First-principles data

Crystal	Theory	Interfacial work of separation [J/m2]	Shortest nearest-neighbour distance across the interface [angstrom]	Interface dipole [eV]
BaCu2O2(001) on cubic PbTiO3(100)	r2SCAN+rVV10	2.47	1.89	-1.90
SrTiO3(100) on RbLaO2(10-14)	r2SCAN+rVV10	2.55	1.90	3.08